| Crystal | Symmetry | Functional | Volume of the conventional unit cell [Å³] | Number of formula units Z | Volume per atom [Å³] |
|---|---|---|---|---|---|
| monoclinic CdZn₂HgSe₃Te | Cm | hybrid DFT (HSE06) | 440.9 | 2 | 27.56 |